O2PdRb2 [Immm] | r2SCAN | aa component of the lattice thermal conductivity tensor at room temperature (BTE with r2SCAN force constants) 11.76 W/mK | b-axis κl at room temperature obtained by solving the BTE with the r²SCAN functional 2.24 W/mK | κL along c at room temperature (r2SCAN-BTE) 1.17 W/mK | Λ at κ_cum/κL = 0.5 (r2SCAN phonon BTE, 300 K) 7.8 nm | r2SCAN-BTE orientationally averaged lattice thermal conductivity at room temperature in the isotopically pure limit 5.12 W/mK | four-phonon scattering fraction for heat-carrying modes at room temperature from the Boltzmann transport equation with r2SCAN 17.0 %
Au5Co [Cmmm] | PBEsol | atomic volume 16.1 Å3/atom
GaGe2Ru3 [P4/mmm] | r2SCAN | average QTAIM atomic volume of Ru 15.5 Å3 | average QTAIM atomic volume of Ga 11.0 Å3 | average QTAIM atomic volume of Ge 11.9 Å3
Fe2ZnC [R3m] | r2SCAN | spectral reflectance R(λ) at 450 nm 47 % | spectral reflectance R(λ) at 550 nm 49 % | spectral reflectance R(λ) at 633 nm 56 % | spectral reflectance R(λ) at 650 nm 57 %
GeO [P2_12_12_1] | HSE06 | calculated direct gap Eg^dir 1.70 eV
AgNi5 [Cmmm] | r2SCAN (remark: without LO-TO splitting) | ω_max(Γ) 267 cm⁻¹
Ba3In4O9 [R32] | EV93 | calculated direct band gap 2.134 eV
ordered Cd0.2Zn0.8Se [I-4] | r²SCAN+rVV10, quasi-harmonic to first order | average linear CTE at room temperature (r2SCAN) 6.6 ppm/°C | r2SCAN average linear TEC in the range 300–1000 K 7.1 ppm/°C | average Grüneisen parameter at room temperature (r2SCAN) 0.76 | αV BT (300 K, r²SCAN) 1.27 MPa/K
BiCuO3 [Pnma] | r2SCAN | effective mass of electrons 2.10 m_0
HfRh6Ti5 [Immm] | r2SCAN | fractional change in magnetic moment per fractional change in volume 2.81 | K 198 GPa
NASICON-type As3Hf2NaO12, Na vacancy (V_Na) | r²SCAN with HSE06 band edges (remark: further charges may be stable) | emission FWHM at room temperature for electron capture in charge state 0 0.81 eV
C4H8O2S2 [P2_1/c] | r²SCAN+rVV10 | number of 2p electrons per carbon atom in filled states 3.2 | VBM-referenced center of mass of the occupied C 2p partial DOS -5.22 eV | number of 1s electrons per hydrogen atom in filled states 0.7 | VBM-referenced center of mass of the occupied H 1s partial DOS -5.66 eV | number of 2p electrons per oxygen atom in filled states 4.9 | VBM-referenced center of mass of the occupied O 2p partial DOS -2.66 eV